Calculations on Fe67B15Mo10Al8 amorphous alloy with DFT (r2SCAN) (remark: a learned potential made the glass) yield a mass per unit volume of 7.31 g/cm3.
Calculations on CrZrTaO6 in P4_2nm with r²SCAN+U and HSE06 yield a static εr of 27.
With r²SCAN+rVV10, we obtain for BPO4(100) on HfSiO4(101) a work of separation per unit area of 0.37 J m-2, a shortest interatomic distance across the interface of 2.34 Å and an interface dipole barrier of -0.48 eV.
With hybrid DFT (HSE06), we obtain for CaAl2Si2-type BaMg2As2 in P-3m1 a theoretical lowest direct bandgap of 2.16 eV and a theoretical band gap with SOC of 1.56 eV.